triclinic VS₂IBr [P1̄, #2] | vdW-DF3-opt2 | conventional cell volume (Z = 2): 245.4 Å³ | volume per atom: 24.54 Å³
SrInP [P3m1] | r²SCAN | conventional cell volume (3 atoms): 85.74 Å³